Simulation summary

According to r²SCAN with HSE06 band edges, F_Se in Mg5Se4S (Immm) (crystallographic position 4j, x/a = 0.5, y/b = 0, z/c = 0.3) has a (1+/0) defect level above the top of the valence band of 2.68 eV and a (1+/0) defect level below the bottom of the conduction band of 0.01 eV.